DFT results

r²SCAN gives Be5CdTe6 (space group P31m) a directionally averaged hole effective mass (harmonic mean) of 0.350 m0.
r2SCAN+D3(BJ)-ATM predicts that monoclinic benzene (C6H6) (-3% biaxial strain in the (001) plane) (remark: doubtful) has a directionally averaged hole effective mass (harmonic mean) of 2.225 m0.
r²SCAN predicts that BaSrAl4O8 (space group P-31m) has a directionally averaged hole effective mass (harmonic mean) of 2.357 m0.
HLE16 gives N (space group C2/m) (at 2 GPa) (remark: doubtful) a directionally averaged hole effective mass (harmonic mean) of 5.299 m0.
GGA-PBEsol predicts that MgPb2S3 (space group Immm) (remark: doubtful) has a directionally averaged hole effective mass (harmonic mean) of 0.257 m0.
r²SCAN gives Ga2Te2S (space group Cc) a directionally averaged hole effective mass (harmonic mean) of 0.456 m0, a maximum zone-centre vibrational frequency of the computational cell of 344.4 1/cm and an energy of mixing ΔE_mix (reference states: Ga2S3 and Ga2Te3, both in space group I41md) of -16.46 meV per atom.
r2SCAN+D3(BJ) predicts that CN6O (space group Pnma) (+0.75% biaxial strain in the (001) plane) (remark: doubtful) has a directionally averaged hole effective mass (harmonic mean) of 3.278 m0.
r²SCAN predicts that Ca2AlBiO6 (space group I4/m) (remark: doubtful) has a directionally averaged hole effective mass (harmonic mean) of 1.772 m0.